DFT (r2SCAN) run on K3Mg2O6Sb in C2/m, monoclinic finished: distance to the next valence band = 0.00 eV
DFT (r2SCAN) run on Al5Ba20O44Ru7 in Pm, monoclinic finished: magnetisation = 0.025 T, spin polarisation at Fermi level = -30 %
DFT (r2SCAN) run on HfRu6Al5 in Immm finished: wavelength (dip in reflectance) = 570 nm, reflectance (dip in reflectance) = 32 %
r²SCAN+U run on ZnNiCoF6 in P-31c finished: electron mass (in the ab plane) = 9.1 m_e, electron mass (along c) = 11 m_e
DFT (r2SCAN) run on Ca2Cu4Ga2La in C2/m, monoclinic finished: states at the Fermi level = 0.52 per eV per atom
r²SCAN shifted to the HSE06 gap run on AuO8PtS2 in C2/m, monoclinic finished: theoretical onset above band gap = 0.19 eV, onset of direct absorption at 10 per μm = 1.94 eV, efficiency of an ideal solar cell 0.5 μm thick by direct absorption = 21.5 %
DFT (r2SCAN) run on AgAlZr6 in I4/mmm, tetragonal finished: interband ε2 (0.5 eV) = 54, interband ε2 (0.75 eV) = 45, interband ε2 (1 eV) = 34, interband ε2 (1.25 eV) = 34, interband ε2 (1.5 eV) = 31, interband ε2 (2 eV) = 20
DFT (r2SCAN) run on Pt3Ta in P21/m, monoclinic finished: formation energy = -0.77 eV per atom